formula, space group, functional, current spin polarisation (positive for majority spin) [%], smallest principal value of the plasma frequency tensor [eV], highest Drude plasma frequency along any direction [eV], product of bulk resistivity and electron mean free path [10⁻¹⁶ Ω m²], ρ_0λ along the optimal transport axis [10⁻¹⁶ Ω m²], resistivity–mean free path product along the least favorable axis [10⁻¹⁶ Ω m²]
HfN (hafnium nitride), "P63/mmc, #194", DFT (r2SCAN), 0.00, 2.09, 3.28, 43.6, 29.9, 56.6
BiGa2O6, "P42/mnm, #136", DFT (r2SCAN), -99, 0.68, 1.37, 44.0, 34.0, 106.7
CuGa3Mg3, "C2/m, #12", DFT (r2SCAN), 0.00, 4.75, 6.49, 14.3, 11.2, 18.0